DFT results

Compound; Symmetry; Case; Theory; Result
C5H5Br3GaN; P21/c; -; r²SCAN+SOC; "spin-splitting energy ΔE (VB) 0.00 meV; VB spin-splitting coefficient α 0.00 eV Å; conduction-electron spin splitting 0.00 meV; linear spin-splitting coefficient of the conduction band 0.00 eV Å"
Y2SnS4; C2/m; -; r²SCAN+rVV10; "minimum yttrium–sulfur bond distance d_min 2.67 Å; minimum tin–sulfur bond distance d_min 2.86 Å"
TaMo2Si6; C222; -; DFT-r2SCAN; formation enthalpy -0.43 eV/atom
Sr3Cr2MoO9; P-3m1; (10-10) facet, outermost layer half a plane of O, subsurface SrCrO, 2 O and SrMoO; r²SCAN+U; magnetization integrated within the sphere around each topmost Cr atom 1.43 Bohr magnetons